Task: estimate the DFT-r2SCAN result for Zr₃O₄F₄ in I-42m.
Answer: unit cell volume 261.1 Å³, number of atoms in the cell 22 and volume per atom 11.87 Å³

Task: estimate the DFT-r2SCAN result for Hf₆MoSb₂ in P-62m.
Answer: cell volume V (Z = 1) 191.9 Å³ and volume per atom 21.32 Å³